Computed values

| Compound | Symmetry | System | Theory | Remark | E_surf [J/m2] |
|---|---|---|---|---|---|
| orthorhombic O4 Sr1 Tm2 | Pnma | (001) surface, O termination above O and Sr | r2SCAN meta-GGA | - | 1.1 |
| rhombohedral N4 Pt1 Sr8 | R-3m | (01-12) surface | r²SCAN+rVV10 | - | 0.6 |
| tetragonal Hf1 Mg1 Pt2 Sb2 | I-42d | (110) surface, 4.5 Å film | PET-MAD-S 1.6 (machine-learned potential) | - | 1.2 |
| NbRhAu | I4mm | (110) surface, 11.9 Å film | DFT (PBEsol) | - | 1.7 |
| KSr2Bi | Cmcm | (011) surface | r²SCAN+rVV10 | - | 0.4 |
| tetragonal Ca1 Zn11 | I41/amd | (100) surface | r2SCAN meta-GGA | - | 1.1 |
| rhombohedral Sc2 Si1 Te1 | R-3m | (10-10) surface, 4.5 Å film | HSE06 hybrid DFT | doubtful: it includes the strain energy of another functional's geometry | 1.0 |
| orthorhombic Cu1 Hf6 Zn5 | Immm | (001) surface, 20.7 Å film | mBEEF | doubtful: it includes the strain energy of another functional's geometry | 1.8 |